hybrid DFT (HSE06) predicts that the (10-11) surface of Ag7Cu2 (space group P-3m1) (9.7 Å film) has a density of states within about 0.2 eV of the Fermi energy of 0.241 states/eV per atom. r2SCAN+U gives VMgSiO5 (space group P1, No. 1) a spontaneous polarisation of 46.6 μC cm⁻² and a ferroelectric switching barrier (upper bound) of 6.3 meV per atom. r2SCAN+U gives Li4NiCo3(PO4)4 (space group Pm) a 2p orbital population per O atom (occupied states) of 5.1 and a barycentre of the filled part of the O 2p band referenced to the valence band edge Ev of -3.94 eV. r2SCAN+rVV10 predicts that BaSbO2At (space group Cmcm, No. 63) has an electron effective mass mn* (density of states) of 1.1 m₀, a CB effective density of states at 300 K of 2.9e+19 cm^-3, an energy separation between the two lowest conduction bands of 0.59 eV, a mh of 2.3 m₀, a m*_DOS,h of 3.8 m₀ and an effective density of states in the valence band at 300 K of 1.8e+20 cm^-3. DFT (r2SCAN) predicts that the (10-11) surface of Sr5Al9 (space group R-3m) (ending in Sr over Sr and Al) has a work function φ of 2.39 eV. DFT (r2SCAN) gives coesite (SiO2) (space group C2/c) (-1.2% biaxial strain in the (100) plane) a frequency of the lowest Γ-point optical mode (negative values denote imaginary frequencies) of 75.87 cm-1, a mean clamped-ion dielectric constant of 2.555 and a polarization-averaged long-wavelength refractive index of 1.599. Measurements on unstrained SiO2 (amorphous) find an electronic permittivity of 2.1. Measurements on unstrained SiO2 (coesite, C2/c) find a refractive index of 1.59 (at 589 nm, single listed index). r2SCAN+rVV10 gives Bi4Ba8OF2 (space group I4/mmm, No. 139) a shear modulus μ of 21.7 GPa, a Young modulus of 54.6 GPa, a Poisson's ratio of 0.26, a density of 6.30 g/cm³, a bulk modulus under hydrostatic loading of 37.6 GPa and a universal anisotropy of 0.29. r2SCAN+U predicts that β-MoFeO4 has an E_f(V_O) at the surface of 4.21 eV. DSH gives PdKCsGe2 (space group P-6m2, No. 187) a calculated E_gap of 1.11 eV. PET-OMAD-S (machine-learned potential) predicts that TaNi2 (space group Immm) has a bulk modulus B0 of 214 GPa. DFT (r2SCAN) predicts that In2Cu2TeS3 (space group C2, No. 5) has a distance to the convex hull of 29 meV per atom, an E_coh of 3.51 eV atom⁻¹, a density of 5.18 g/cm³ and a ΔHf (incl. SOC) of -0.541 eV atom⁻¹. r2SCAN+U gives V2MgO2F6 (space group P1, No. 1) an electron effective mass mn* (density of states) of 5.0 m₀, a CB effective density of states at 300 K of 2.8e+20 cm^-3, a gap to the next-higher conduction band in the same spin channel of 0.83 eV, an E_CBM(opposite spin) − E_CBM of 0.86 eV, a mh of 10 m₀ and a m*_DOS,h of 15 m₀. r2SCAN+rVV10 and r2SCAN gives CdGa4Sb4S (space group R3m) a mean optical dielectric constant of 12.70. DFT (r2SCAN) predicts that AlGaTi (space group P-6m2, No. 187) (on the lattice of ScGaAl) has an average nearest-neighbor distance ⟨dNN⟩ of 2.673 Å and a mean Ti-site bond distance (CN = 14) of 3.024 Å. r2SCAN+rVV10 predicts that KS6Br (space group P-1, No. 2) has a heat of formation of -0.43 eV atom⁻¹. DFT (r2SCAN) predicts that Y3Cu4Si4 (space group Immm) has an average phonon frequency of the Y atoms of 160 cm-1, an average phonon frequency of the Cu atoms of 142 cm-1 and an average phonon frequency of the Si atoms of 283 cm-1. DFT (r2SCAN) gives Ca2C2I (space group P-1, No. 2) an unscreened free-carrier plasma energy ħω_p of 1.87 eV, a smallest principal Drude plasma energy ħω_p of 0.81 eV, a lowest bulk plasmon energy of 1.52 eV, a transparency window width above the plasmon energy of 0.00 eV, a total solar absorptance of an opaque surface of 76 % and a VLT (10 nm film) of 85 %. DFT (r2SCAN) predicts that Ga2GeO5 (space group Pnnm, No. 58) has a DOS effective mass of electrons mde of 0.32 m₀, a valence-band DOS effective mass of 6.07 m₀, a minimum energy separation to the next conduction band for states near the CBM of 2.66 eV, a m*e along the lightest axis of 0.31 m₀, an electron effective mass in the heaviest direction of 0.33 m₀ and an energy of the lowest opposite-spin conduction state above the conduction band minimum of 0.00 eV. DFT (r2SCAN) predicts that Rh6MnCr2 (space group C2/m, No. 12) has a principal EFG component Vzz at the Cr site of -0.93 ×10²¹ V/m², an EFG asymmetry (Cr) of 0.01, a modulus of the chromium nuclear quadrupole coupling e²Qq/h of 3.39 MHz, a highest nuclear quadrupole resonance frequency of chromium of 1.69 MHz, a principal EFG component Vzz at the Mn site of -1.56 ×10²¹ V/m² and an EFG asymmetry (Mn) of 0.10. DFT (r2SCAN) predicts that Ge (space group P4_32_12, No. 96) (at 600 K) has a phonon thermal conductivity (κph) of 8.2 W/(m K), a κL (isotopically pure) of 8.3 W/(m K), a lattice thermal conductivity at a grain size of 100 nm of 3.5 W/(m K), a thermal diffusivity of the lattice of 4.2 mm²/s, a CV per unit volume of 1.95 MJ/(m³ K) and a Cv-weighted anharmonic phonon linewidth as % of frequency of 1.3. hybrid DFT (HSE06) gives Ga2Cr5V (space group P-4m2, No. 115) a calculated E_gap of 0.00 eV. DFT-PBEsol gives AlGa2As3 (space group C222, No. 21) (remark: without LO-TO splitting) a highest-frequency Γ mode without LO–TO splitting of 362 cm-1. BEEF-vdW gives a (100) slab of RhV (space group Cmmm, No. 65) (11.5 Å film) a density of states within about 0.2 eV of the Fermi energy of 1.237 states/eV per atom. r2SCAN+rVV10 gives Na3Sr2US6 (space group C2/m) an average QTAIM charge of Na of 0.86 e, an average QTAIM charge of Sr of 1.51 e, an average QTAIM charge of U of 2.20 e and an average QTAIM charge of S of -1.30 e.